MnMo17N36 in Cm
functional: r2SCAN
unit cell volume (Z = 2): 1013 Å³
volume per atom: 9.380 Å³

Mg2BC2 in I4/mmm
functional: r2SCAN
volume of the conventional unit cell: 114.5 Å³
number of atoms in the cell: 10

C4 Ta1 Ti4 V3 in R3m
functional: HSE06
conventional cell volume (hexagonal axes, 36 atoms): 437.9 Å³

rock-salt YSb
functional: MS2
conventional cell volume: 234.1 Å³
number of formula units Z: 4
volume per atom: 29.26 Å³

LiAlC4N4 in P-43m
functional: WC
conventional cell volume: 213.3 Å³
number of formula units Z: 1

Cd3ZnSe4 in Pm
functional: Stillinger-Weber (force field)
unit cell volume: 211.0 Å³
number of formula units Z: 1

P1 Pt1 Y1 in P6₃/mmc
functional: r2SCAN
volume of the unit cell (6 atoms): 114.1 Å³

Y4AlN5 in C2/m
functional: MACE-MPA-0 (machine-learned potential)
unit-cell volume: 272.7 Å³
number of atoms in the cell: 20